PBEsol predicts that WCoGe (P63mc) (remark: doubtful) has a ρ_ph(300 K) in the ab plane of 115.1 μΩ-cm, a ρ_ph(300 K) along c of 71.98 μΩ-cm, a λ of 0.898 and an electronic MFP λ_e (T = 300 K) of 1.490 nm.